With r2SCAN meta-GGA, we obtain for Cl3 O10 Se2 Tb5 (C2/m) (remark: 4f levels left out) a theoretical least direct gap slope with log volume of 0.47 eV and a hydrostatic bulk modulus of 54.9 GPa.